Calculated properties

When the ZnSnBi₂(211) surface [I4̄2d, tetragonal] is calculated with RPBE (remark: relaxed again to a volume 8% larger than its try's), the RPBE ΔE_ads(*H) is 0.287 eV, the RPBE adsorption energy of CO is -0.09 eV and the difference in adsorption energy (H minus CO) calculated with the RPBE functional is 0.38 eV.
We ran RPBE on the (3-1-24) surface of Sc13NbGe7Se7 [R3] and found that its RPBE ΔE_ads(*H) is -0.07 eV.
When the GeRu₃Te₂(0001) surface [P6₃/mmc, hexagonal] (slab: large) is calculated with RPBE, the RPBE ΔE_ads(*H) is 0.39 eV, the RPBE adsorption energy of OOH is 4.29 eV and the difference in adsorption energy (H minus OOH) calculated with the RPBE functional is -3.90 eV.
We ran RPBE on the Mn₃Zn₅(221) surface [Cmmm, orthorhombic] and found that its RPBE ΔE_ads(*H) is -0.40 eV, its RPBE adsorption energy of OH is -0.57 eV and its difference in adsorption energy (H minus OH) calculated with the RPBE functional is 0.17 eV.
When the rock-salt lanthanum bismuthide(100) surface is calculated with RPBE, the RPBE ΔE_ads(*H) is 0.69 eV.
We ran RPBE on the AcNi₂B₂C(112) surface [I4/mmm, tetragonal] and found that its RPBE ΔE_ads(*H) is -0.50 eV.
We ran RPBE on Pd₁₂Cu₆Sb [R3̄, rhombohedral] and found that its RPBE ΔE_ads(*H) is -0.46 eV, its RPBE adsorption energy of OH is 0.60 eV and its difference in adsorption energy (H minus OH) calculated with the RPBE functional is -1.06 eV.
We ran RPBE on the Ru₃GaGe₂(100) surface [Cmmm, orthorhombic] and found that its RPBE ΔE_ads(*H) is -0.25 eV, its RPBE ΔE_ads(*S) is -1.04 eV and its ΔE_H* − ΔE_S* (RPBE) is 0.79 eV.
When the Mg₂MnIr₅B₂(100) surface [P4/mbm, tetragonal] is calculated with RPBE, the RPBE ΔE_ads(*H) is -0.85 eV, the RPBE ΔE_ads(*S) is -2.365 eV and the ΔE_H* − ΔE_S* (RPBE) is 1.51 eV.
We ran RPBE on the Gd₂Al₃Si₄(101) surface [Cmce, orthorhombic] and found that its RPBE ΔE_ads(*H) is -0.36 eV.